Computed values

We ran r²SCAN on Hf₂In₃C₄ (P6₃/mmc, No. 194) and found that its conventional cell volume (18 atoms) is 268.2 Å³ and its volume per atom is 14.90 Å³.

We ran PBE0 on RbSc₂TaO₆ (R3̄, No. 148) and found that its cell volume V (hexagonal axes, Z = 3) is 517.8 Å³.

When W₂Mo₂CrC₅ (Amm2, No. 38) is calculated with r²SCAN, the unit-cell volume (Z = 2) is 200.5 Å³.

We ran r²SCAN on CaYAl (P6₃/mmc, No. 194) and found that its volume of the unit cell (6 atoms) is 164.9 Å³.

We ran r²SCAN+rVV10 on Nb5Be2Sb (I4/mcm) and found that its unit cell volume (Z = 4) is 517.1 Å³.

When Ba₂TiSiP₄ (C2, No. 5) is calculated with r²SCAN, the volume of the conventional unit cell is 421.1 Å³, the number of atoms in the cell is 16 and the volume per atom is 26.32 Å³.

We ran PET-MAD-S 1.6 (machine-learned potential) on Sr₂Hf₃S₈ (C2/m, No. 12) and found that its unit cell volume is 661.9 Å³ and its number of formula units Z is 2.

When BaVBiO₆ (P312, No. 149) is calculated with HSE, the unit cell volume (9 atoms) is 139.7 Å³.

We ran rVV10 on Bi₃AsSe₃Te₃ (R3m, No. 160) and found that its unit cell volume (hexagonal axes) is 938.4 Å³ and its number of atoms in the cell is 30.

We ran PET-OMat-S (machine-learned potential) on SrCaZn (P4/nmm, No. 129) and found that its unit cell volume (6 atoms) is 212.3 Å³ and its volume per atom is 35.39 Å³.

When LiSiNO (Pca2₁, No. 29) is calculated with vdW-DF-C09, the conventional cell volume (16 atoms) is 158.9 Å³.

We ran r²SCAN on Y7Ru2Se2 (Imm2) and found that its unit cell volume (22 atoms) is 549.8 Å³ and its volume per atom is 24.99 Å³.

When VOF₂ (Cc, No. 9) is calculated with r²SCAN+U+rVV10, the unit-cell volume (Z = 4) is 190.2 Å³.

We ran r²SCAN on Au₃Sn (Fm3̄m, No. 225) and found that its unit cell volume (Z = 4) is 309.0 Å³.

When InGaSb₂ (P4̄m2, No. 115) is calculated with WC, the unit cell volume is 103.0 Å³ and the number of atoms in the cell is 4.

We ran LDA on CdI2-type MgI2 (P-3m1) and found that its volume of the conventional unit cell is 94.42 Å³ and its number of atoms in the cell is 3.

When InGa2AlAs4 (Pmm2) is calculated with PET-OMAD-S (machine-learned potential), the conventional cell volume is 192.6 Å³ and the number of formula units Z is 1.

When MgPd4Ag3 (I4/mmm) is calculated with r²SCAN, the unit cell volume (Z = 2) is 254.4 Å³ and the volume per atom is 15.90 Å³.

We ran r²SCAN on KAg₂GaF₆ (P2₁/c, No. 14) and found that its volume of the unit cell (20 atoms) is 293.4 Å³.

We ran GGA-PBE on AgCu₃O₂ (Cmce, No. 64) and found that its volume of the conventional unit cell (24 atoms) is 352.6 Å³ and its volume per atom is 14.69 Å³.

We ran MACE-MPA-0+D3(BJ) (machine-learned potential) on HfSnGe₂O₈ (Cmm2, No. 35) and found that its unit cell volume is 262.5 Å³, its number of atoms in the cell is 24 and its volume per atom is 10.94 Å³.

We ran r²SCAN+rVV10 on YMoSe₃ (P4/mmm, No. 123) and found that its unit cell volume is 111.6 Å³ and its number of atoms in the cell is 5.

We ran MS-PBEl on Au₂CuAl (P4/mmm, No. 123) and found that its volume of the conventional unit cell (Z = 1) is 59.82 Å³.

When Si2GeSn (Cm) is calculated with HSE, the conventional cell volume is 399.8 Å³, the number of formula units Z is 4 and the volume per atom is 24.99 Å³.

We ran r²SCAN on orthorhombic BaSi₂ (Pnma, No. 62) and found that its unit cell volume is 707.6 Å³, its number of formula units Z is 8 and its volume per atom is 29.48 Å³.

When BaInBi (P3m1, No. 156) is calculated with r²SCANh, the unit-cell volume (Z = 1) is 113.8 Å³.

We ran r²SCAN on Co₂AgS₄ (Fd3̄m, No. 227) and found that its volume of the conventional unit cell is 912.4 Å³ and its number of atoms in the cell is 56.

We ran r²SCAN on MgCoB4 (Cmmm) and found that its volume of the unit cell is 201.8 Å³ and its number of atoms in the cell is 24.

When SrAu₂Te₂ (P3̄m1, No. 164) is calculated with r²SCAN+rVV10, the volume of the unit cell (Z = 1) is 147.2 Å³.

We ran r²SCAN on MgNb₂O₄ (Pmma, No. 51) and found that its conventional cell volume is 155.3 Å³ and its number of formula units Z is 2.

We ran r²SCAN+rVV10 on NaTl₂O₂F₃ (R3̄m, No. 166) and found that its unit cell volume (hexagonal axes, Z = 3) is 338.2 Å³.

When Li₂GaAlO₄ (I4̄, No. 82) is calculated with PET-MAD-S 1.6 (machine-learned potential), the volume of the unit cell is 166.1 Å³ and the number of formula units Z is 2.